PET-MAD-S 1.6 (machine-learned potential) run on RhCu2Al2 (space group P3m1, trigonal) finished: formation energy = -0.39 eV/atom
r2SCAN+rVV10 run on Ca2La3YTe6 (space group C2/m, monoclinic) finished: formation energy = -1.79 eV/atom
r2SCAN+rVV10 run on C16H10N4O4 (space group P-1) finished: formation energy = -0.12 eV/atom
HSE06+D3 run on CsDyCdSe3 (space group Cmcm, orthorhombic) finished: formation energy = -1.58 eV/atom
r2SCAN+rVV10 run on TiAlB4 (space group P6/mmm, hexagonal), SL with (m, n) = (2, 2) (remark: doubtful: it includes the strain energy of another functional's geometry) finished: formation energy = -0.56 eV/atom
r2SCAN+rVV10 run on ZnBr2 (zinc(II) bromide) (space group I4_1/acd, tetragonal) finished: formation energy = -1.01 eV/atom; vs observed: formation enthalpy = -327.8 kJ/mol (298 K)
hybrid DFT (HSE06) run on La4SbP2Te (space group P2/m, monoclinic) finished: formation energy = -1.78 eV/atom
DFT (r2SCAN) run on La2Ni4GaGe3 (space group P-4m2) finished: formation energy = -0.69 eV/atom
DFT (r2SCAN) run on Ba2SrPd2 (space group Immm) finished: formation energy = -0.46 eV/atom
r2SCAN+rVV10 run on Zr6CuSn2 (space group I4/mcm, tetragonal) finished: formation energy = -0.37 eV/atom
r2SCAN+rVV10 run on SeO3 (selenium(VI) oxide) (space group R-3c, rhombohedral) finished: formation energy = -0.28 eV/atom; vs observed: SeO3 (tetragonal, P-421c): formation enthalpy = -167 kJ/mol, or -0.433 eV/atom
r2SCAN+D3(BJ) run on NbS2 (niobium(IV) sulfide) (space group R-3m, rhombohedral) finished: formation energy = -1.25 eV/atom; vs observed: NbS2 (phase not stated): formation enthalpy = -356 kJ/mol (298.15 K)